[r²SCAN] Mn₅Pt₆Al in Cmmm: energy above the convex hull = 20 meV per atom, cohesive energy (E_coh) = 5.28 eV/atom, total DOS at the Fermi energy = 0.26 per eV per atom, bare Sommerfeld coefficient = 7.2 mJ/(mol K²), ρ = 13.85 g/cc, DFT+SOC formation energy = -0.773 eV/atom
[r2SCAN+rVV10] CeTe2 in P4/nmm: energy above the convex hull = 6 meV per atom, cohesive energy (E_coh) = 4.63 eV/atom, total DOS at the Fermi energy = 0.22 per eV per atom, bare Sommerfeld coefficient = 1.53 mJ/(mol K²), ρ = 7.05 g/cc, DFT+SOC formation energy = -1.501 eV/atom
[r²SCAN] CaNb2Al4 in I4/mmm: energy above the convex hull = 72 meV per atom, cohesive energy (E_coh) = 4.51 eV/atom, total DOS at the Fermi energy = 0.77 per eV per atom, bare Sommerfeld coefficient = 12.74 mJ/(mol K²), ρ = 4.21 g/cc
[r²SCAN] CaPtAuGe₂ in P4/nmm: energy above the convex hull = 4 meV per atom, cohesive energy (E_coh) = 4.46 eV/atom, total DOS at the Fermi energy = 0.39 per eV per atom, bare Sommerfeld coefficient = 4.55 mJ/(mol K²), ρ = 9.79 g/cc, DFT+SOC formation energy = -0.670 eV/atom
[r²SCAN] Li₂Ti₂RhIrGa₂ in P-4m2: energy above the convex hull = 0.0 meV per atom, cohesive energy (E_coh) = 4.52 eV/atom, total DOS at the Fermi energy = 0.66 per eV per atom, bare Sommerfeld coefficient = 12.40 mJ/(mol K²), ρ = 8.10 g/cc, DFT+SOC formation energy = -0.677 eV/atom
[r²SCAN] La₂Ni₃Zn₂ in C2/m: energy above the convex hull = 43 meV per atom, cohesive energy (E_coh) = 3.85 eV/atom, total DOS at the Fermi energy = 0.48 per eV per atom, bare Sommerfeld coefficient = 7.91 mJ/(mol K²), ρ = 6.98 g/cc
[r²SCAN] Sr₂Ir₃Sb₄ in Fmmm: energy above the convex hull = 129 meV per atom, cohesive energy (E_coh) = 4.45 eV/atom, total DOS at the Fermi energy = 0.55 per eV per atom, bare Sommerfeld coefficient = 11.70 mJ/(mol K²), ρ = 9.51 g/cc, DFT+SOC formation energy = -0.530 eV/atom
[r²SCAN] Ni₅Pd in Pmmn: energy above the convex hull = 36 meV per atom, cohesive energy (E_coh) = 4.53 eV/atom, total DOS at the Fermi energy = 1.21 per eV per atom, bare Sommerfeld coefficient = 17.10 mJ/(mol K²), ρ = 9.75 g/cc
[r²SCAN] ordered Zr₀.₅Ti₀.₅Pd₇ in P4/mmm: energy above the convex hull = 34 meV per atom, cohesive energy (E_coh) = 4.64 eV/atom, total DOS at the Fermi energy = 0.86 per eV per atom, bare Sommerfeld coefficient = 16.32 mJ/(mol K²), ρ = 11.12 g/cc
[r²SCAN] W3FeB4 in Pmm2: energy above the convex hull = 48 meV per atom, cohesive energy (E_coh) = 6.99 eV/atom, total DOS at the Fermi energy = 0.25 per eV per atom, bare Sommerfeld coefficient = 4.64 mJ/(mol K²), ρ = 13.63 g/cc, DFT+SOC formation energy = -0.308 eV/atom
[r2SCAN+U] YW₄O₁₂ in Fmmm: energy above the convex hull = 45 meV per atom, total DOS at the Fermi energy = 0.11 per eV per atom, bare Sommerfeld coefficient = 4.2 mJ/(mol K²), ρ = 7.67 g/cc, electronic density of states N(E_F) with SO coupling = 0.10 per eV per atom
[r²SCAN] Ca₄Ni₃Ga in Pmm2: energy above the convex hull = 56 meV per atom, cohesive energy (E_coh) = 3.33 eV/atom, total DOS at the Fermi energy = 0.60 per eV per atom, bare Sommerfeld coefficient = 11.36 mJ/(mol K²), ρ = 3.66 g/cc
[r²SCAN] Nb₆VRu in I4/mmm: energy above the convex hull = 32 meV per atom, cohesive energy (E_coh) = 6.32 eV/atom, total DOS at the Fermi energy = 0.77 per eV per atom, bare Sommerfeld coefficient = 14.48 mJ/(mol K²), ρ = 8.75 g/cc
[r²SCAN] Y₃RhSn₂ in Pnma: energy above the convex hull = 0.0 meV per atom, cohesive energy (E_coh) = 4.96 eV/atom, total DOS at the Fermi energy = 0.40 per eV per atom, bare Sommerfeld coefficient = 5.64 mJ/(mol K²), ρ = 6.43 g/cc, DFT+SOC formation energy = -0.906 eV/atom
[r²SCAN] BaNi3Zn2 in P6/mmm: energy above the convex hull = 70 meV per atom, cohesive energy (E_coh) = 3.27 eV/atom, total DOS at the Fermi energy = 0.38 per eV per atom, bare Sommerfeld coefficient = 5.40 mJ/(mol K²), ρ = 7.59 g/cc
[r²SCAN] CaSc3Pd4 in R-3m: energy above the convex hull = 33 meV per atom, cohesive energy (E_coh) = 4.65 eV/atom, total DOS at the Fermi energy = 0.54 per eV per atom, bare Sommerfeld coefficient = 10.24 mJ/(mol K²), ρ = 6.63 g/cc